DFT results

r2SCAN meta-GGA predicts that HfNbMo (I4mm) has an unscreened plasma energy of the conduction electrons of 5.35 eV, a lowest bare plasma energy over all polarisations of 3.87 eV, a lowest plasmon energy ħω_pl of 13.31 eV, an α_s (opaque sample) of 38 %, a visible light transmission (VLT) through a 10 nm film of 16 % and a width of the photon-energy range with hyperbolic dispersion of 0.00 eV.
r2SCAN meta-GGA predicts that Co2GeAs (P21/c) has an unscreened plasma energy of the conduction electrons of 2.97 eV, a lowest bare plasma energy over all polarisations of 2.23 eV, a lowest plasmon energy ħω_pl of 20.69 eV, an α_s (opaque sample) of 49 %, a visible light transmission (VLT) through a 10 nm film of 27 % and a width of the photon-energy range with hyperbolic dispersion of 0.05 eV.
r2SCAN meta-GGA predicts that As2LaZn2 (P-3m1) has an unscreened plasma energy of the conduction electrons of 3.90 eV, a lowest bare plasma energy over all polarisations of 1.37 eV, a lowest plasmon energy ħω_pl of 14.18 eV, an α_s (opaque sample) of 56 %, a visible light transmission (VLT) through a 10 nm film of 32 % and a width of the photon-energy range with hyperbolic dispersion of 0.60 eV.
r2SCAN meta-GGA gives La2RhAu (R-3m) an unscreened plasma energy of the conduction electrons of 3.68 eV, a lowest bare plasma energy over all polarisations of 3.43 eV, a lowest plasmon energy ħω_pl of 11.04 eV, a plasmonic quality factor −ε_1/ε_2 at 633 nm of 0.45, an α_s (opaque sample) of 43 % and a visible light transmission (VLT) through a 10 nm film of 30 %.
r2SCAN meta-GGA predicts that CaCo2Ga (P63/mmc) has an unscreened plasma energy of the conduction electrons of 4.76 eV, a lowest bare plasma energy over all polarisations of 1.06 eV, a lowest plasmon energy ħω_pl of 12.73 eV, a plasmonic quality factor −ε_1/ε_2 at 633 nm of 0.23, an α_s (opaque sample) of 45 % and a visible light transmission (VLT) through a 10 nm film of 35 %.
r2SCAN meta-GGA predicts that La3Pd4Si4 (Immm) has an unscreened plasma energy of the conduction electrons of 3.50 eV, a lowest bare plasma energy over all polarisations of 2.75 eV, a lowest plasmon energy ħω_pl of 13.75 eV, a plasmonic quality factor −ε_1/ε_2 at 633 nm of 0.10, an α_s (opaque sample) of 46 % and a visible light transmission (VLT) through a 10 nm film of 45 %.
r2SCAN meta-GGA predicts that Cu9La3Ni2 (Immm) has an unscreened plasma energy of the conduction electrons of 3.53 eV, a lowest bare plasma energy over all polarisations of 2.64 eV, a lowest plasmon energy ħω_pl of 12.08 eV, a plasmonic quality factor −ε_1/ε_2 at 633 nm of 0.33, an α_s (opaque sample) of 38 % and a visible light transmission (VLT) through a 10 nm film of 28 %.
r2SCAN meta-GGA gives Nb2Cu2GeSi (P4mm) an unscreened plasma energy of the conduction electrons of 2.47 eV, a lowest plasmon energy ħω_pl of 19.35 eV, an α_s (opaque sample) of 45 %, a visible light transmission (VLT) through a 10 nm film of 23 %, a width of the photon-energy range with hyperbolic dispersion of 0.00 eV and an average imaginary part of the interband relative permittivity (800–2500 nm) of 40.
r2SCAN meta-GGA predicts that ordered Ta0.75Nb0.25 (P4/mmm) has an unscreened plasma energy of the conduction electrons of 8.63 eV, a lowest bare plasma energy over all polarisations of 8.57 eV, a lowest plasmon energy ħω_pl of 21.82 eV, a plasmonic quality factor −ε_1/ε_2 at 633 nm of 0.46, an α_s (opaque sample) of 32 % and a visible light transmission (VLT) through a 10 nm film of 40 %.
r2SCAN meta-GGA gives Pd3Pt2Au3 (Immm) an unscreened plasma energy of the conduction electrons of 5.58 eV, a lowest bare plasma energy over all polarisations of 5.10 eV, a plasmonic quality factor −ε_1/ε_2 at 633 nm of 0.71, an α_s (opaque sample) of 29 %, a visible light transmission (VLT) through a 10 nm film of 26 % and a width of the photon-energy range with hyperbolic dispersion of 0.00 eV.
r2SCAN meta-GGA predicts that Zr3CBi (Cmmm) has an unscreened plasma energy of the conduction electrons of 3.03 eV, a lowest bare plasma energy over all polarisations of 2.38 eV, a lowest plasmon energy ħω_pl of 17.24 eV, an α_s (opaque sample) of 49 %, a visible light transmission (VLT) through a 10 nm film of 31 % and a width of the photon-energy range with hyperbolic dispersion of 0.00 eV.
r2SCAN meta-GGA gives AgZn3Zr12 (P4/mmm) an unscreened plasma energy of the conduction electrons of 3.04 eV, a lowest bare plasma energy over all polarisations of 2.65 eV, a lowest plasmon energy ħω_pl of 14.19 eV, a plasmonic quality factor −ε_1/ε_2 at 633 nm of 0.32, an α_s (opaque sample) of 36 % and a visible light transmission (VLT) through a 10 nm film of 22 %.
r2SCAN meta-GGA predicts that TiPd8Sb2 (Immm) has an unscreened plasma energy of the conduction electrons of 2.69 eV, a lowest bare plasma energy over all polarisations of 2.13 eV, a plasmonic quality factor −ε_1/ε_2 at 633 nm of 0.19, an α_s (opaque sample) of 38 %, a visible light transmission (VLT) through a 10 nm film of 17 % and a width of the photon-energy range with hyperbolic dispersion of 0.00 eV.
r2SCAN+rVV10 predicts that ZrH2Cl3 (P63/mmc) has an unscreened plasma energy of the conduction electrons of 2.47 eV, a lowest bare plasma energy over all polarisations of 0.18 eV, a lowest plasmon energy ħω_pl of 2.30 eV, an interband transition threshold of 0.35 eV, a width of the transparent region above the plasmon frequency of 2.71 eV and an α_s (opaque sample) of 72 %.
r2SCAN meta-GGA predicts that Ni5SbZr (P4/mmm) has an unscreened plasma energy of the conduction electrons of 2.21 eV, a lowest bare plasma energy over all polarisations of 1.89 eV, a lowest plasmon energy ħω_pl of 15.47 eV, a plasmonic quality factor −ε_1/ε_2 at 633 nm of 0.33, an α_s (opaque sample) of 38 % and a visible light transmission (VLT) through a 10 nm film of 15 %.
r2SCAN meta-GGA predicts that BaAgIn3 (Cmcm) has an unscreened plasma energy of the conduction electrons of 4.72 eV, a lowest bare plasma energy over all polarisations of 4.17 eV, a lowest plasmon energy ħω_pl of 10.17 eV, a plasmonic quality factor −ε_1/ε_2 at 633 nm of 0.32, an α_s (opaque sample) of 38 % and a visible light transmission (VLT) through a 10 nm film of 29 %.